Simulation summary

Fm-3m CaF2(111) on P-3m1 Ho2O2Se(0001) by r2SCAN+rVV10 with HSE06 band edges (remark: 4f levels left out) => valence offset (film less substrate) -5.01 eV, conduction offset (film less substrate) 1.52 eV
Sc$_2$MnIr$_3$Si$_4$ (P$\bar{4}$m2, tetragonal) by r2SCAN => electrons per atom (filled shells, Sc 3d) 1.8, band centre from the Fermi level (filled shells, Sc 3d) -2.21 eV, electrons per atom (filled shells, Mn 3d) 5.7, band centre from the Fermi level (filled shells, Mn 3d) -2.78 eV, electrons per atom (filled shells, Ir 5d) 8.2, band centre from the Fermi level (filled shells, Ir 5d) -3.61 eV
Ba$_{10}$Th$_5$Ta$_8$W$_2$N$_{30}$ (I4/m, tetragonal) by r2SCAN => density 8.96 g/cm³, energy above competing phases -23 meV/atom, cohesive energy 6.47 eV/atom, states at Fermi level 0.08 per eV per atom
film of tetragonal Ni$_3$P(110) on tetragonal NbP(001) by r2SCAN+rVV10 => shortest distance across 2.33 Å
film of body-centered tetragonal In(101) on cubic BAs(110), coincidence cell 3 by r2SCAN+rVV10 => shortest distance across 2.33 Å, interface dipole -1.27 eV
LiPbPuO$_5$ (C2/c, monoclinic) by r2SCAN => hole mass (at 7° from [10−1]) 1.6 m_e, hole mass (along b) 4.7 m_e, hole mass (along [101]) 8.1 m_e
CoPt$_8$Cu$_2$ (C2/m, monoclinic) by r2SCAN+SOC => orbital moments (spins along b, Cu) -0.006 μB, orbital moments (spins along [0.20 0 1], Cu) -0.003 μB
CdIn$_2$SnP$_4$ (I$\bar{4}$2m, tetragonal) by r2SCAN => calculated least direct gap 0.90 eV
Ta$_3$W$_2$Co (Cmmm, orthorhombic) by r2SCAN => density of states within about 0.4 eV of the Fermi level 0.640 states/eV per atom, spin polarisation near the Fermi level 22.12 %, largest spin moment on one atom 1.501 μB
ordered AuBSe$_{0.5}$S$_{1.5}$ (C2, monoclinic) by r2SCAN => field gradient's asymmetry (B) 0.77, highest NQR line (B) 0.173 MHz, field gradient Vzz (Se) 19.1 ×10²¹ V/m², field gradient's asymmetry (Se) 0.77
BaGa12Ge4 (Im-3) by r2SCAN => field gradient's asymmetry (Ge) 0.00, quadrupole coupling size (Ge) 7.16 MHz, highest NQR line (Ge) 1.19 MHz
Mg2ZnBN3 (P63/mmc) by r2SCAN => rms displacement along one axis at 0 K (Mg) 0.051 Å, rms displacement along one axis at 0 K (Zn) 0.042 Å, rms displacement along one axis at 0 K (B) 0.058 Å, rms displacement along one axis at 0 K (N) 0.056 Å